Simulation summary

When Ba7CaPb16 [Pm] is calculated with PBEsol, the energy of mixing ΔE_mix (reference states: BaPb2 and CaPb2, both in space group Pnma) is 1.849 meV atom⁻¹.